When KAuI2Br2 [P21/c, no. 14] is calculated with r2SCAN+rVV10, the formation energy from the elements is -0.7 eV per atom.

We ran PBEsol on ordered Hg0.5Cd0.5Se0.5Te0.5 [P-4m2, no. 115] and found that its formation energy from the elements is -0.3 eV per atom.

When PtCrSbO6 [P42nm] is calculated with r2SCAN+U, the formation energy from the elements is -1.6 eV per atom.

When Mn4PdS8 [C2/m, no. 12] is calculated with r²SCAN, the formation energy from the elements is -0.7 eV per atom.

When C10H8N2O2S2Sn [P-1] is calculated with r2SCAN+rVV10, the formation energy from the elements is -0.1 eV per atom.

When Co3NiPt4 [P1] is calculated with SevenNet-l3i5 (machine-learned potential), the formation energy from the elements is -0.1 eV per atom.

When CsCu3TiSe4 [P2] is calculated with r2SCAN+rVV10, the formation energy from the elements is -0.9 eV per atom.

We ran LDA on ordered Cd2PtIn0.5Al0.5 [P-6m2, no. 187] and found that its formation energy from the elements is -0.4 eV per atom.